When ErIrGe3 (space group I4mm) is calculated with BEEF-vdW, the DOS within ~0.4 eV of EF is 1.146 states/eV per atom, the spin polarization ratio near the Fermi energy is -72.76 % and the largest single-site spin moment (m_max) is 2.352 μB.
When TaGe2 (space group Pnma) (using the MoGe2 cell parameters) is calculated with optB88-vdW, the DOS within ~0.4 eV of EF is 0.468 states/eV per atom.
We ran r2SCAN+SOC on As at the Sn position in RuSn2 (space group I4/mcm) (on 1 of 16 sublattice sites) and found that its DOS within ~0.4 eV of EF is 0.576 states/eV per atom.
We ran DFT-HSE06 on SrAu2Ga2 (space group Cmme) and found that its DOS within ~0.4 eV of EF is 0.373 states/eV per atom.
We ran DFT-PBEsol on neutral Nb on the As site in TiNb2As (space group P1) (simulation box of 32 atoms) (remark: doubtful: it relaxed to a cell whose proportions differ from the given one's by over 8%) and found that its DOS within ~0.4 eV of EF is 0.858 states/eV per atom.
We ran GFN1-xTB (tight binding) on neutral Te on the S site (site 1 of 7) in Nb2W2S7Te (space group P3m1) (simulation box of 36 atoms) and found that its DOS within ~0.4 eV of EF is 0.622 states/eV per atom.
When geversite (PtSb2) is calculated with mBEEF, the DOS within ~0.4 eV of EF is 0.147 states/eV per atom.
We ran DFT-HSE06 on Nb9Fe2Ru (space group C2/m) (+1% (001) biaxial strain) and found that its DOS within ~0.4 eV of EF is 0.478 states/eV per atom, its strain energy is 3.459 meV/atom and its mean in-plane normal stress in the tension-positive convention is 3.312 GPa.
We ran DFT-PBEsol on Zr4AsS5 (space group C2/m) and found that its DOS within ~0.4 eV of EF is 0.407 states/eV per atom.
We ran TPSS on ZrVCo (space group Imma) and found that its DOS within ~0.4 eV of EF is 1.116 states/eV per atom.
When Co4CN (space group Fdd2) is calculated with DFT-r2SCAN, the DOS within ~0.4 eV of EF is 0.871 states/eV per atom.
When Co3Al2Si (space group P4/mmm) (↑↓↑↓ spin stacking of (100) planes) is calculated with mBEEF, the DOS within ~0.4 eV of EF is 0.314 states/eV per atom and the largest single-site spin moment (m_max) is 0.715 μB.
When Hf3C2Sb (space group P63/mmc) (-0.75% biaxial strain in the (0001) plane) is calculated with BEEF-vdW, the DOS within ~0.4 eV of EF is 0.334 states/eV per atom, the strain energy is 1.890 meV/atom and the mean in-plane normal stress in the tension-positive convention is -2.499 GPa.
We ran DFT (LDA) on HfPdMn (space group I4mm) and found that its DOS within ~0.4 eV of EF is 0.748 states/eV per atom and its largest single-site spin moment (m_max) is 2.908 μB.
We ran SG4 on Pt2Ni2AgRu3 (space group Pmm2) and found that its DOS within ~0.4 eV of EF is 1.240 states/eV per atom.
We ran DFT-HSE06 on Sc6Zr3SO2 (space group C2/m) (+2.25% shear strain between [001] and [010]) and found that its DOS within ~0.4 eV of EF is 0.603 states/eV per atom, its strain energy is 1.499 meV/atom and its τ_shear is 1.141 GPa.
We ran DFT-r2SCAN on Zr at the Hf position (site 2 of 3) in Hf3TaN4 (space group Pmm2) (on 1 of 12 sublattice sites) and found that its DOS within ~0.4 eV of EF is 0.311 states/eV per atom.
We ran GFN1-xTB (tight binding) on TiMoS4 (space group Pm) (remark: doubtful: it relaxed to a cell whose proportions differ from the given one's by over 8%) and found that its DOS within ~0.4 eV of EF is 0.691 states/eV per atom.
We ran HSE12s on Li substituting for Au in In2Au2Sn (space group P-3m1) (1 in 12) and found that its DOS within ~0.4 eV of EF is 0.333 states/eV per atom.
We ran rMGGAC on Au2NiGa (space group I4/mmm) and found that its DOS within ~0.4 eV of EF is 0.485 states/eV per atom.
When a neutral missing Ni atom in SrNi2Si2 (space group I4/mmm) (simulation box of 25 atoms) is calculated with DFT-HSE06, the DOS within ~0.4 eV of EF is 0.412 states/eV per atom.
When Sc5Ge3 (space group P63/mcm) is calculated with BEEF-vdW, the DOS within ~0.4 eV of EF is 0.674 states/eV per atom.
When LaPdSi (space group Fdd2) is calculated with AM05, the DOS within ~0.4 eV of EF is 0.671 states/eV per atom.
We ran PBEsol+SOC on IrNiCuAl3 (space group P4mm) and found that its DOS within ~0.4 eV of EF is 0.268 states/eV per atom.